Calculated properties

Ag2Ba2F2SeTe (space group P4mm, no. 99), +1.5% biaxial strain in the (100) plane / HSE06 / lowest optical phonon at the zone centre (negative if imaginary): 42.83 cm⁻¹
BiKP2S7 (space group P2_1/c, no. 14) / r2SCAN+rVV10 / distance to the next valence band: 0.00 eV
FeIr2 (space group Cm, no. 8) / r2SCAN / states at the Fermi level per eV per atom of its element (Fe 3d): 0.47 / states at the Fermi level per eV per atom of its element (Ir 5d): 0.69
N6Na3ScU2 (space group C2/m, no. 12) / r2SCAN / mean Bader charge (Na): 0.84 e / mean Bader charge (Sc): 1.92 e / mean Bader charge (U): 2.48 e / mean Bader charge (N): -1.57 e
IrNb8 (space group I4/mmm, no. 139) / r2SCAN / formation energy: -0.2 eV per atom
InTeZn (space group Pm, no. 6) / r2SCAN+rVV10 / formation energy: -0.3 eV per atom
Bi2O4Sr (space group I4_1, no. 80) / r2SCAN / calculated least direct gap: 2.84 eV / calculated band gap with spin-orbit coupling: 2.66 eV
SiB4As3 (space group P-43m), (211) surface / r2SCAN+rVV10 / surface energy: 1.8 J/m²
VRuAs (space group F-43m), Si on As's site, in the growth that favours it most / r2SCAN with HSE06 band edges / formation energy with Fermi level in mid gap: 1.23 eV
Sr2Si2Se5 (space group P21/c) / r2SCAN+rVV10 / hole mass (at 4° from [10−1]): 0.67 m_e / hole mass (at 22° from [101]): 1.7 m_e / hole mass (along b): 9.4 m_e
Cl9Cs3NpTl2 (space group P-3m1, no. 164) / r2SCAN+U / electrons per atom (filled shells, Cs 5p): 6.0 / band centre from the valence band top (filled shells, Cs 5p): -8.04 eV / electrons per atom (filled shells, Tl 6s): 1.9 / band centre from the valence band top (filled shells, Tl 6s): -3.44 eV / electrons per atom (filled shells, Tl 6p): 0.9 / electrons per atom (filled shells, Np 6d): 2.2
bilayer CdSeO3(H2O) / r2SCAN+rVV10 (remark: this method failed a lab check: normal stiffness) / normal stiffness: 46.8 GPa/nm
Ga2Mg3Y2 (space group C2/m, no. 12) / r2SCAN / calculated band gap: 0.0 eV
Ba2HfSe6Ti (space group R-3m, no. 166) / r2SCAN+rVV10 / resistivity times mean free path along worst axis: 613 ×10⁻¹⁶ Ω m²
MnNiSn (space group Cmcm, no. 63) / PBEsol / magnetic moment: 1.1 μB per atom
CoO8P2Ti (space group P-1, no. 2) / r2SCAN+U / isochoric specific heat at 298 K: 0.653 J/(g K)